monoclinic titanium tritelluride (TiTe3) (space group #11) by r2SCAN+rVV10 → density 6.52 g/cm³, energy above competing phases 41 meV/atom, cohesive energy 3.66 eV/atom, states at Fermi level 0.33 per eV per atom
BiTaS2 (space group P63/mmc) by r2SCAN → density 8.67 g/cm³, states at Fermi level 0.20 per eV per atom
monoclinic Sc2Re3Si4 (space group #14) by r2SCAN → density 9.36 g/cm³, energy above competing phases 10 meV/atom, cohesive energy 6.14 eV/atom, states at Fermi level 0.47 per eV per atom
tetragonal CrTi2O6 (space group #136) by r2SCAN+U+rVV10 → density 4.47 g/cm³, energy above competing phases 50 meV/atom
orthorhombic ScReB2 (space group #62) by r2SCAN → density 9.17 g/cm³, energy above competing phases 15 meV/atom, cohesive energy 6.70 eV/atom, states at Fermi level 0.12 per eV per atom
rhombohedral LiCaRhCl6 (space group #146) by r2SCAN → density 2.78 g/cm³, cohesive energy 3.62 eV/atom
monoclinic RbOsV2O8 (space group #12) by r2SCAN → density 4.18 g/cm³, cohesive energy 5.53 eV/atom
monoclinic Y4Co2Zn3 (space group #10) by r2SCAN → density 5.98 g/cm³, cohesive energy 3.62 eV/atom, states at Fermi level 0.60 per eV per atom
hexagonal CrVN2 (space group #194) by r2SCAN → density 6.27 g/cm³, cohesive energy 5.48 eV/atom, states at Fermi level 0.094 per eV per atom
α-LiMgP by r2SCAN → density 1.92 g/cm³
hexagonal BaPd5 (space group #191) by r2SCAN → density 9.58 g/cm³, energy above competing phases -15 meV/atom, cohesive energy 4.12 eV/atom, states at Fermi level 0.91 per eV per atom [expt.: density = 9.66 g/cm³ (CaCu5 type, X-ray density, X-ray powder diffraction)]
hexagonal RbScO2 (space group #194) by r2SCAN → density 4.61 g/cm³, energy above competing phases -27 meV/atom, cohesive energy 5.55 eV/atom
orthorhombic CsYHgF6 (space group #47) by r2SCAN → density 4.42 g/cm³, energy above competing phases 137 meV/atom, cohesive energy 4.26 eV/atom
monoclinic KP8 (space group #13) by r2SCAN+rVV10 → density 2.04 g/cm³, energy above competing phases 24 meV/atom, cohesive energy 3.44 eV/atom
rhombohedral MgHfN2 (space group #166) by r2SCAN+rVV10 → density 8.60 g/cm³, cohesive energy 6.25 eV/atom
orthorhombic KAs2F7 (space group #44) by r2SCAN+rVV10 → density 3.44 g/cm³, energy above competing phases 17 meV/atom, cohesive energy 3.81 eV/atom